Computed values

formula	symmetry	method	result
Ga2AlPSe3	Cm	MACE-MPA-0 (machine-learned potential)	volume of the unit cell (14 atoms) 338.5 Å³; volume per atom 24.18 Å³
dipotassium ditelluride (KTe)	Pbam	r²SCAN+D3(BJ)	volume of the unit cell 277.2 Å³; number of atoms in the cell 8; volume per atom 34.65 Å³
ordered Ba1.5Sr0.5ZnS3	Cm	r²SCAN+D4+SOC	volume of the unit cell 637.4 Å³; number of atoms in the cell 24
Pd3AgSn2Sb6	R-3	r2SCAN	volume of the unit cell (hexagonal axes, 36 atoms) 860.0 Å³
LuCu2Si	Cmcm	PBEsol	volume of the unit cell 243.4 Å³; number of atoms in the cell 16
nickel disilicide (NiSi2)	Cmce	TM	volume of the unit cell (24 atoms) 299.1 Å³; volume per atom 12.46 Å³
In3P2N	I-4m2	PBEsol	volume of the unit cell 260.0 Å³; number of atoms in the cell 12
A15 Cr3Ge	-	PBEsol	volume of the unit cell 92.88 Å³; number of atoms in the cell 8
BaSi3P4Se	I212121	r²SCAN+rVV10	volume of the unit cell (36 atoms) 785.5 Å³; volume per atom 21.82 Å³
Ag3AlGa2S6	P31c	PET-OMat-S (machine-learned potential)	volume of the unit cell (24 atoms) 463.3 Å³
Ca2Rh3Zn	R-3m	PBEsol	volume of the unit cell (hexagonal axes, Z = 3) 311.7 Å³
La4Pt2Cu5Ag	Fmm2	PET-OMat-S (machine-learned potential)	volume of the unit cell (Z = 4) 1053 Å³; volume per atom 21.94 Å³
Al2PbSnO6	Pmm2	PBE	volume of the unit cell 186.5 Å³; number of formula units Z 1
MgRh2Al	P4/mmm	r²SCAN+SOC	volume of the unit cell (Z = 1) 55.62 Å³
alpha-cristobalite silicon(IV) oxide	P41212	LDA	volume of the unit cell (12 atoms) 151.7 Å³; volume per atom 12.64 Å³
Ta2Ir6B	Fm-3m	r2SCAN	volume of the unit cell (Z = 4) 508.0 Å³; volume per atom 14.11 Å³
IrNiGeSi	Pmn21	PET-OMat-S (machine-learned potential)	volume of the unit cell 114.3 Å³; number of formula units Z 2
ReSTe	P63mc	LDA	volume of the unit cell (6 atoms) 116.6 Å³
Hf5TiC6	P4/mmm	r2SCAN	volume of the unit cell (12 atoms) 145.8 Å³
LuNiAl2	Cmcm	r2SCAN	volume of the unit cell (16 atoms) 268.3 Å³
La2MgPtGe2	P3m1	PBE	volume of the unit cell (6 atoms) 146.4 Å³; volume per atom 24.40 Å³
Fe5Co	P-1	r2SCAN	volume of the unit cell (Z = 1) 69.24 Å³
HfMoP	P-62m	PBEsol	volume of the unit cell 137.8 Å³; number of atoms in the cell 9
Ag2BeSnTe4	I-4	r²SCAN+rVV10	volume of the unit cell 476.5 Å³; number of atoms in the cell 16
LiPt3Cd2	P4/mmm	PBEsol	volume of the unit cell 91.56 Å³; number of atoms in the cell 6
Ag5AuF2	I4/mmm	r2SCAN	volume of the unit cell 243.8 Å³; number of formula units Z 2
Li3Zn2OsO6	C2/m	r2SCAN	volume of the unit cell 225.8 Å³; number of formula units Z 2
AlAsSiSe	P3m1	MACE-MPA-0+D3(BJ) (machine-learned potential)	volume of the unit cell 95.22 Å³; number of formula units Z 1
C4H9P7	P21/m	HSE06+D3(BJ)	volume of the unit cell (Z = 2) 528.7 Å³
Ca5UN5	C2/m	r²SCAN+rVV10	volume of the unit cell 353.5 Å³; number of atoms in the cell 22
Sr2ZrNbO6	C2/m	r2SCAN	volume of the unit cell 270.4 Å³; number of atoms in the cell 20; volume per atom 13.52 Å³
niobium hemicarbide (Nb2C)	Pnnm	HSE06	volume of the unit cell (Z = 2) 82.81 Å³; volume per atom 13.80 Å³